Simulation summary

Compound, Symmetry, System, Functional, Remark, Result, lab value
Al9Cu3Mg, "C2/m, #12", -, DFT (r2SCAN), -, nearest neighbours (Cu–Al) 2.47 Å; nearest neighbours (Cu–Cu) 2.47 Å; nearest neighbours (Mg–Al) 3.14 Å, -
CoRb3O2, "Pnma, #62", -, DFT (r2SCAN), -, energy above hull 0.0 meV/atom; cohesive energy 3.27 eV/atom; density 3.94 g/cm³, -
CuBaO2, "R-3m, #166", -, hybrid DFT (HSE06), -, calculated band gap 1.60 eV, -
InAu4Cu3, "I4/mmm, #139", -, DFT (r2SCAN), -, volume 15.7 Å³ per atom, -
ZrCs2Te3O12, "R-3m, #166", -, hybrid DFT (HSE06), -, calculated least direct gap 4.06 eV, -
Ir2Ti2La, "I4/mmm, #139", "(001) surface plane, Ir termination above 2 Ti", DFT (r2SCAN), -, work function 3.91 eV, -
ScRh3 on ZnO(10-10), -, -, DFT (r2SCAN), -, interface energy -1.20 J/m², -
Sn2SeS3, "Cm, #8", -, hybrid DFT (HSE06), -, calculated layer band gap 1.89 eV, -
Mg3PN, "Pm-3m, #221", -, DFT (r2SCAN), -, bulk over shear modulus 1.17; longitudinal sound speed 8.86 km/s; transverse sound speed 5.60 km/s; mean sound speed 6.16 km/s; Debye temperature 756 K; minimum lattice thermal conductivity 1.9 W/(m K), -
Sr2FeCO3F5, "P21/c, #14", -, r2SCAN+U, -, field gradient Vzz (Fe) 1.32 ×10²¹ V/m²; field gradient's asymmetry (Fe) 0.11; field gradient Vzz (C) 3.03 ×10²¹ V/m²; field gradient's asymmetry (C) 0.18, -
La3ZnAl, Cmcm, -, DFT (r2SCAN), -, resistivity times mean free path along worst axis 48.7 ×10⁻¹⁶ Ω m²; spin polarisation of current 16 %, -
CdLiTeI, "R3m, #160", -, r2SCAN with spin–orbit coupling, -, valence spin splitting 0.00 meV; conduction spin splitting 8 meV; conduction spin splitting coefficient α 0.50 eV Å, -
Pd12Au3Ge, P4/mmm, -, DFT (r2SCAN), -, "electrons per atom (filled shells, Ge 4p) 2.5; band centre from the Fermi level (filled shells, Ge 4p) -4.46 eV", -
InCuSiS4, "I-4, #82", sulfur monovacancy, DD-RSH-CAM, -, transition level above valence band (+2/0) 0.99 eV; transition level below conduction band (+2/0) 2.40 eV; transition level above valence band (0/-1) 3.14 eV; transition level below conduction band (0/-1) 0.25 eV; transition level above valence band (-1/-2) 3.36 eV; transition level below conduction band (-1/-2) 0.03 eV, -
AlGaAs2(112) [zincblende (110)]/Bi2SiO5(100), -, -, r2SCAN+rVV10 with HSE06 band edges, -, valence offset (film less substrate) 2.63 eV; conduction offset (film less substrate) 0.638 eV, -
Zr4Hf3ScN8, "R-3m, #166", -, DFT (r2SCAN), -, quadrupole coupling size (Hf) 171 MHz; highest NQR line (Hf) 35.8 MHz, -
Co6Ti5Sc, "Immm, #71", -, DFT (r2SCAN), -, "electrons per atom (filled shells, Sc 3d) 2.1; band centre from the Fermi level (filled shells, Sc 3d) -2.33 eV; electrons per atom (filled shells, Ti 3d) 2.9; band centre from the Fermi level (filled shells, Ti 3d) -2.32 eV; electrons per atom (filled shells, Co 3d) 7.8; band centre from the Fermi level (filled shells, Co 3d) -2.55 eV", -
NiNa2O3, "Fddd, #70", -, r2SCAN+U, -, distance to the next valence band 0.00 eV, -
Ga4Pt2La3, "C2/m, #12", -, DFT (r2SCAN), -, states at the Fermi level per eV per atom of its element (La 5d) 0.83; states at the Fermi level per eV per atom of its element (La 4f) 0.093; states at the Fermi level per eV per atom of its element (Pt 5d) 0.23; states at the Fermi level per eV per atom of its element (Ga 4s) 0.041; states at the Fermi level per eV per atom of its element (Ga 4p) 0.53, -
Zn5La6Ge, "Cmmm, #65", -, DFT (r2SCAN), -, absorption of a small sphere in water (400 to 700 nm) 19 μm²/μm³; absorption of a small sphere in water (700 to 1350 nm) 4.4 μm²/μm³, -
VRbOF3, "Pbam, #55", -, r2SCAN+U, -, net moment 0.00 μB per atom, -
NaYb(BH4)4, C2/c, -, DFT (r2SCAN), -, site moments (Yb) 0.90 μB, -
SnHf6Si, "Pm-3, #200", on the lattice of Hf6WSi, PET-OMAD-S (machine-learned potential), -, longitudinal speed of sound in a polycrystal 3.873 km/s; transverse speed of sound in a polycrystal 1.993 km/s; elastic Debye temperature 247.1 K, -
RuMgLaRaO6, "I-4, #82", -, DFT (r2SCAN), -, mean Bader basin volume (Ra) 22.1 Å³; mean Bader basin volume (La) 18.6 Å³; mean Bader basin volume (Mg) 4.6 Å³; mean Bader basin volume (Ru) 9.7 Å³; mean Bader basin volume (O) 12.5 Å³, -
orthorhombic Cu2GeSe3, -, -, DFT (r2SCAN), -, energy of formation -0.29 eV per atom, "formation enthalpy = -174.5 kJ/mol (298 K, EMF)"
Mn4La3SrO12, "Im-3m, #229", -, r2SCAN+U, -, field gradient's asymmetry (Mn) 0.00; quadrupole coupling size (Mn) 3.10 MHz; highest NQR line (Mn) 0.929 MHz; field gradient Vzz (O) 7.03 ×10²¹ V/m²; field gradient's asymmetry (O) 0.15; quadrupole coupling size (O) 4.35 MHz, -
Cd5TeSe4, "P3m1, #156", at 300 K, r2SCAN+rVV10, -, lattice thermal conductivity 3.1 W/(m K); isotopically pure lattice thermal conductivity 3.1 W/(m K); lattice thermal conductivity in 100 nm grains 1.9 W/(m K); lattice thermal diffusivity 2.3 mm²/s; isochoric heat capacity 1.35 MJ/(m³ K); heat capacity weighted anharmonic linewidth percent of frequency 3.1, -
Ga3Pu5, "I4/mcm, #140", -, DFT (r2SCAN), -, mean Bader charge (Pu) 0.71 e; mean Bader charge (Ga) -1.19 e, -
K2FeF5·H2O, "C2/c, #15", -, r2SCAN+U and HSE06, has imaginary modes, electronic permittivity 2.05; refractive index 1.43; birefringence 0.030; reflectance below the gap 0.032; electronic polarisability 9.25 Å³ per formula unit; highest polar longitudinal frequency 3338 cm-1, -
RuY2Si, "P4/mmm, #123", on the lattice of Y2RuAl, revTPSS, -, density of states within about 0.2 eV of the Fermi level 0.477 states/eV per atom; mean Fermi velocity 5.495 10⁵ m/s, -
TiCa4N4, "P-1, #2", "titanium-on-calcium antisite defect, site 2i at 0.26 0.77 0.52", r2SCAN with HSE06 band edges, further charges may be stable, emission width at 300 K (hole capture at charge +1) 0.47 eV, -
Be2GeSiN4, "I-4, #82", electrons in the conduction band, r2SCAN with spin–orbit coupling, -, "highest power factor over relaxation time (with a coefficient of at least 100 microvolt per K, 300 K) 6.5 ×10¹⁰ W/(m K² s)", -